{"formula": "AgPt", "sg": "P4/mmm", "xc": "GGA-PBEsol", "Young's modulus (Hill average) [GPa]": 139.8, "highest zone-centre vibration of the computed cell [cm⁻¹]": 197.9}